Within r2SCAN+U, KTl2PuBr6 (space group P21/c) is found to have a mean atomic volume of 37.0 Å^3/atom.

Hf3Mo on amorphous HfO2 was studied in r2SCAN meta-GGA (remark: a learned potential made the glass), where its work function of the separated electrode equals 3.58 eV and its unrelaxed W$_{sep}$ equals 3.58 J/m^2.

Within r2SCAN+rVV10, Cs2H2Cl3F (space group Fmm2) is found to have an electron DOS mass m$_{de}$ of 0.48 m_e, an effective density of states in the conduction band at 300 K of 8.4e+18 cm^-3, a spacing of the two lowest CBs of 0.75 eV, a m$_h$* of 1.8 m_e, a DOS effective mass m*$_{DOS}$ (holes) of 4.0 m_e and a valence band effective density of states N$_v$ at 300 K of 2e+20 cm^-3.

Sc$_2$AgZn (space group Cmcm) was studied in PET-OMat-S (machine-learned potential) (remark: without LO-TO splitting), where its highest-frequency Γ mode without LO–TO splitting equals 216 1/cm.

Mg$_3$Mo$_2$O$_8$(SeO$_3$) (space group P-1) was studied in r2SCAN meta-GGA, where its stiffness matrix element C$_{44}$ equals 42.6 GPa, its stiffness matrix element C$_{55}$ equals 51.5 GPa, its stiffness matrix element C$_{66}$ equals 44.2 GPa, its stiffness matrix element C$_{14}$ equals 3.3 GPa, its stiffness matrix element C$_{15}$ equals 8.7 GPa and its stiffness matrix element C$_{16}$ equals -0.1 GPa.

Cu$_2$ZnZrS$_4$ (space group Pmn2$_1$) was studied in PET-OMat-S+D3(BJ) (machine-learned potential), where its formation energy per atom equals -0.84 eV atom⁻¹.

Within r2SCAN+rVV10, BaCu$_3$Te$_3$ (space group P6$_3$/m) is found to have an unscreened Drude ħω_p of 2.01 eV, a lowest principal unscreened plasma frequency of 1.68 eV, a position of the lowest plasmon resonance of 1.18 eV, a transparency window width above the plasmon energy of 0.00 eV, a fraction of incident sunlight absorbed by an opaque specimen of 72 % and a VLT (10 nm film) of 74 %.

Within r2SCAN meta-GGA, BaPd$_3$P$_2$ (space group C2/m) is found to have a real part of the dielectric constant at a wavelength of 633 nm of -2.5 and an ε″(633 nm) of 10.

Within r2SCAN+rVV10, Fm-3m Al(100) on Pnma LaInO3(100) (remark: this method failed a lab check: work of separation) is found to have an ideal work of separation of 1.75 J/m^2.

Within DFT (PBEsol), Zr$_3$Ti$_3$CoSeS (space group P-6) is found to have a formation energy per atom of -0.90 eV atom⁻¹.

Within r2SCAN+rVV10, Cs$_4$Ga$_2$Se$_5$ (space group P-1) is found to have a formation energy per atom of -1.26 eV atom⁻¹.

CaMgSnF$_6$ (space group P312) was studied in r2SCAN meta-GGA, where its stiffness matrix element C$_{11}$ equals 107 GPa, its stiffness matrix element C$_{12}$ equals 71.2 GPa, its stiffness matrix element C$_{13}$ equals 52.3 GPa, its stiffness matrix element C$_{33}$ equals 61.2 GPa, its stiffness matrix element C$_{44}$ equals 29.5 GPa and its stiffness matrix element C$_{15}$ equals -8.1 GPa.